First-principles data

crystal, space group, theory, remark, result
Ag4(S2O7)(SO4), P1, r2SCAN+rVV10, -, volume of the unit cell 239.8 Å³; number of formula units Z 1
beta-tin Si, I41/amd, PBE, -, conventional cell volume 60.87 Å³; number of atoms in the cell 4; volume per atom 15.22 Å³
monoclinic intermetallic Ta9Sn2Pb, C2/m, r2SCAN, -, unit cell volume (24 atoms) 448.9 Å³
monoclinic Cu2O5S, C2/m, BLYP, -, volume of the conventional unit cell 420.5 Å³; number of formula units Z 4
monoclinic Ti2H (titanium hydride), C2/m, PBEsol, doubtful: it relaxed to a cell whose proportions differ from the given one's by over 8%, unit cell volume 69.21 Å³; number of atoms in the cell 6
tetragonal intermetallic Tm2Pd2Pb, P4/mbm, PBE, -, volume of the conventional unit cell 220.8 Å³; number of formula units Z 2
stibioclaudetite (SbAsO3), P21/c, r2SCAN+D4, -, volume of the conventional unit cell 322.0 Å³; number of formula units Z 4
monoclinic Br7ClSr4, Pm, PET-OMAD-S+D3(BJ) (machine-learned potential), -, conventional cell volume 377.5 Å³; number of formula units Z 1
tetragonal AsB2P, I-42d, r2SCAN, -, conventional cell volume (16 atoms) 202.1 Å³
TiVSb4, P2/m, r2SCAN, -, conventional cell volume (6 atoms) 147.5 Å³
AlNaO6Si2 jadeite, -, r2SCAN, -, cell volume V 402.4 Å³; number of atoms in the cell 40; volume per atom 10.06 Å³
trigonal Zr2Se (zirconium selenide), P-3m1, mBEEF, -, unit-cell volume (Z = 1) 65.37 Å³; volume per atom 21.79 Å³
Sc6IrTeSe, P-62c, PET-MAD-S 1.6 (machine-learned potential), -, cell volume V (Z = 2) 379.1 Å³
triclinic Ba3NbO6 (barium niobium oxide), P1, r2SCAN, -, unit cell volume 175.0 Å³; number of formula units Z 1
tetragonal Ac2Cu2O5 (actinium copper oxide), P4/mbm, r2SCAN, -, cell volume V 480.6 Å³; number of atoms in the cell 36
Li2SrPH, Cmcm, PBEsol, -, unit cell volume 315.3 Å³; number of formula units Z 4